crystal; space group; functional; remark; magnetic moment [μB per formula unit]
LaTeCl; Pnma; r²SCAN+rVV10; -; 0.00
tetragonal Co3Ni12Bi; P4/mmm; r2SCAN meta-GGA; -; 13.78
YNi5; P6/mmm; rev-vdW-DF2; -; 1.32
trigonal Sc2TiGa; P-3m1; r2SCAN meta-GGA; the magnetic order is undecided; 0.95
tetragonal Co7AsP3; I4/mmm; r2SCAN meta-GGA; -; 0.00
YbB4; P4/mbm; r2SCAN meta-GGA; -; 0.00
monoclinic CuAl2(SeO3)4; P21/c; r²SCAN+U+rVV10; -; 0.00
orthorhombic ReFeB2; Amm2; MS-B86bl; another spin order may be lower; 1.84
triclinic MoNOF7; P1; r²SCAN+rVV10; -; 0.00
orthorhombic Fe3Pt4In; Pmmm; OFR2; another spin order may be lower; 10.14
rhombohedral Sm2YCdZn4; R-3m; DFT (PBE); another spin order may be lower; 12.04
RbCrF6; R-3; r²SCAN+U; the magnetic order is undecided; 1.00
tetragonal Cs2EuI4; I4/mmm; r²SCAN+rVV10; -; 7.0
La2Co5IrRh4; C2/m; DFT (PBEsol); another spin order may be lower; 7.95
orthorhombic EuMn2AsN; Cmcm; r2SCAN meta-GGA; the magnetic order is undecided; 7.0
tetragonal CuCo3Se4; I-42m; r2SCAN meta-GGA; the magnetic order is undecided; 2.0
tetragonal chalcocite (Cu2S); -; r2SCAN meta-GGA; -; 0.00
orthorhombic CeAsS; Pnma; r²SCAN+rVV10; the magnetic order is undecided; 1.0
Sr8Ta15AsO48; P1; r²SCANh; -; 0.00
tetragonal Al2GeS; I-42d; HSE06 hybrid DFT; -; 0.00
hexagonal Mg19SiN10S2; P63/mmc; r2SCAN meta-GGA; -; 0.00
orthorhombic CaPdAs; Pnma; r²SCAN+rVV10; -; 0.00
rhombohedral BaCrO3; R-3m; r2SCAN meta-GGA; -; 0.00
tetragonal SrPo6Te2; P4/nmm; r2SCAN meta-GGA; -; 0.00
triclinic NaTeOF5; P1; r2SCAN meta-GGA; -; 0.00
orthorhombic Ag2Nb3TeS6; Amm2; r2SCAN meta-GGA; -; 0.00
Ta3AlC2 MAX phase; -; r2SCAN meta-GGA; -; 0.00
Nb2VO6; P42/mnm; PBE+U; -; 0.00
CrMnTe2; P4/mmm; DFT (PBE); another spin order may be lower; 8.56
tetragonal CoAg; P4/nmm; DFT (PBE); another spin order may be lower; 1.71
rhombohedral LaBiTe3; R3m; DFT (PBE); -; 0.00
La2NiS4; I4/mmm; r2SCAN meta-GGA; another spin order may be lower; 1.06